Simulation summary

Crystal  Space group  System  Functional  Remark  Result
Au3BaSb  Cmcm, No. 63  -  r2SCAN meta-GGA  -  ΔH_f -0.62 eV per atom
Sc2PtAl3  R-3m  -  r2SCAN meta-GGA  -  unscreened plasma frequency 4.32 eV; √⟨v_F²⟩ 4.42 ×10⁵ m/s; electrical resistivity times electron MFP 12.3 ×10⁻¹⁶ Ω m²; lowest plasma frequency ω_p 4.10 eV; maximum plasma energy ħω_p 4.73 eV; ρλ along the most favorable axis 9.89 ×10⁻¹⁶ Ω m²
Al2Mg2S3Te2  P-3m1, No. 164  nanosheet, 1-layer slab  sX-LDA  -  calculated lowest direct bandgap 3.427 eV
BiZn3Au4Sr2  P-4m2, No. 115  -  r2SCAN meta-GGA  -  distance between the nearest gold and zinc atoms 2.51 Å; distance between the nearest gold and bismuth atoms 2.86 Å; distance between the nearest strontium and gold atoms 3.44 Å
GaPd2Sr2  C2/c, No. 15  -  r2SCAN meta-GGA  -  reflectivity (450 nm) 48 %; reflectivity (550 nm) 60 %; reflectivity (633 nm) 61 %; reflectivity (650 nm) 62 %
strontium hydroxide  Pnma, No. 62  sodium at the strontium position, growth conditions giving the lowest defect formation energy  r2SCAN with HSE06 band edges  further charges may be stable  defect formation energy E^f for a mid-gap Fermi level 0.35 eV
Mg2Ge3O8  C2/m, No. 12  -  r2SCAN+rVV10  -  D_calc 4.91 g cm⁻³; energy relative to competing phases 39 meV per atom; atomisation energy per atom 5.22 eV per atom
tetragonal thallium monosulfide  I4/mcm, No. 140  conduction-band electrons  r2SCAN + SOC  The undoped crystal's own electrons and holes change the coefficient by 10 μV/K or more up to 10¹⁸ per cm³ at 600 K and up to 10¹⁹ at 900 K, and the second set's often at heavier doping and lower temperature too. Those values hang on the gap, and on giving electrons and holes the same relaxation time. r2SCAN usually makes a gap too narrow. HSE06 gives these bands a gap of 1.04 eV  maximum power factor per unit relaxation time (PF/τ) for Seebeck magnitudes ≥ 100 μV/K at room temperature 9.8 ×10¹⁰ W/(m K² s); maximum power factor per unit relaxation time (PF/τ) for Seebeck magnitudes ≥ 100 μV/K at 600 K 32 ×10¹⁰ W/(m K² s)
PdCaBaSi3  Fmmm, No. 69  -  r2SCAN meta-GGA  metallic, and in good metals electrons carry most of the heat  ratio of bulk modulus to shear modulus 1.91; longitudinal wave velocity 5.16 km/s; S-wave velocity V_S 2.87 km/s; average acoustic velocity 3.19 km/s; Debye characteristic temperature 331 K; minimum lattice thermal conductivity κ_min 0.74 W/mK
Pd4CoFe  P4/mmm, No. 123  -  r2SCAN meta-GGA  -  Fe 3d partial density of states at the Fermi level per eV per Fe atom 0.67; Co 3d partial density of states at the Fermi level per eV per Co atom 1.07; Pd 4d partial density of states at the Fermi level per eV per Pd atom 0.31
Mg2P2Se6  R-3, No. 148  p-type carriers  HSE06 + SOC  -  Seebeck coefficient (1e+18 cm⁻³ doping, 300 K) 621 μV/K; Seebeck coefficient (1e+19 cm⁻³ doping, 300 K) 423 μV/K; Seebeck coefficient (1e+20 cm⁻³ doping, 300 K) 225 μV/K; Seebeck coefficient (1e+21 cm⁻³ doping, 300 K) 52 μV/K
PtGeSe3  C2/m, No. 12  -  r2SCAN+rVV10  -  EFG V_zz (Ge) -2.18 ×10²¹ V/m²; EFG asymmetry (Ge) 0.13; magnitude of e²qQ/h at the Ge site 10.3 MHz; highest ν_NQR(Ge) 1.72 MHz
(010) wurtz-stannite CdAg2GeS4 surface  -  outermost layer Ag2S2, subsurface GeS, from the bulk band edges  r2SCAN meta-GGA  -  conduction band minimum below the vacuum level 4.60 eV
cubic lanthanum aluminate (110) on top of titanium aluminide (110)  -  -  r2SCAN+rVV10  this method missed its lab check  clamped-ion relative permittivity of the film in the thickness direction 4.47
Ta2Se9  P-1, No. 2  -  r2SCAN+rVV10 shifted to the HSE06 gap  -  RI at 589 nm (vibration direction 17° from b) 2.70; refractive index at 25° from [001] at a wavelength of 589 nm 3.47; RI at 589 nm (vibration direction 6° from a) 4.58
Mo2Cu3O10  P2_1/c, No. 14  -  r2SCAN+U  -  ΔH_f -1.24 eV per atom
CrIn2F8  C2/m, No. 12  -  HSE06 hybrid DFT  -  calculated band gap 1.69 eV
HfTiCoIn  P4mm  -  DFT-LDA  -  average DOS within approximately ±0.2 eV of the Fermi level 1.232 states/eV per atom; average Fermi velocity 1.918 10⁵ m/s; largest local magnetic moment (spin contribution) 0.000 μ_B
orthorhombic cesium lead bromide  -  conduction-band electrons  r2SCAN + SOC  -  Seebeck coefficient (1e+18 cm⁻³ doping, 300 K) -559 μV/K; Seebeck coefficient (1e+19 cm⁻³ doping, 300 K) -361 μV/K; Seebeck coefficient (1e+20 cm⁻³ doping, 300 K) -169 μV/K; Seebeck coefficient (1e+21 cm⁻³ doping, 300 K) -32 μV/K
Y3Ni4  Cmcm  -  r2SCAN meta-GGA  -  ε′(633 nm) -2.7; imaginary part of the dielectric function at 633 nm 20
Pm-3m KMgH3(100) on Fm-3m LiF(100)  -  -  r2SCAN+rVV10  -  shortest film–substrate distance 1.96 Å
W2Rb3O8  C2/m, No. 12  -  HSE06 hybrid DFT  -  calculated smallest direct band-gap energy E_g,dir 2.89 eV; D_calc 4.84 g cm⁻³; energy relative to competing phases 107 meV per atom
AgNiMg2  P4/mmm, No. 123  -  r2SCAN meta-GGA  -  hyperbolic window width 0.00 eV; interband ε_2 averaged over 800–2500 nm 19
ScCu2Se3  C2/m, No. 12  -  r2SCAN meta-GGA  -  interband ε_2 averaged over 800–2500 nm 7.6
ZnAgAsO4  I-4, No. 82  -  r2SCAN meta-GGA  -  high-frequency dielectric constant 3.45; ε_ion 4.27; refractive index n 1.86; birefringence magnitude 0.064; sub-gap reflectivity R 0.090; electronic polarizability α_e 10.9 Å³ per formula unit
Ca2PtGa7  P-4m2  -  r2SCAN meta-GGA  -  EFG V_zz (Ca) -0.74 ×10²¹ V/m²; EFG asymmetry (Ca) 0.45; magnitude of e²qQ/h at the Ca site 0.729 MHz; highest ν_NQR(Ca) 0.153 MHz
Pt2Sr6N  P2_1/c, No. 14  -  r2SCAN meta-GGA  -  volume 31.4 Å³ per atom
zinc telluride (110) on strontium metavanadate (001)  -  -  r2SCAN+rVV10 with HSE06 band edges  -  barrier height for holes going from ZnTe to SrV2O6 3.31 eV; barrier height for electrons going from SrV2O6 to ZnTe 1.13 eV
MgNiTe2O6  C2/c, No. 15  -  HSE06 hybrid DFT  -  largest unsigned sphere-projected magnetic moment among nickel sites 1.72 μ_B
SrRuO4  I41/amd  -  r2SCAN meta-GGA  -  magnitude of e²qQ/h at the Ru site 61.6 MHz; highest ν_NQR(Ru) 18.5 MHz; EFG V_zz (O) 9.46 ×10²¹ V/m²; EFG asymmetry (O) 0.03; magnitude of e²qQ/h at the O site 5.86 MHz; highest ν_NQR(O) 1.76 MHz
Co3Hf  Pm-3m, No. 221  -  DFT (PBEsol)  -  elastic Debye temperature θ_D 382.0 K
Fe2RaSe3  Pm, No. 6  -  r2SCAN+rVV10  -  occupation n_3d per Fe atom 6.5; occupied Fe 3d band center relative to the valence band maximum -2.98 eV; occupation n_4p per Se atom 5.0; occupied Se 4p band center relative to the valence band maximum -2.92 eV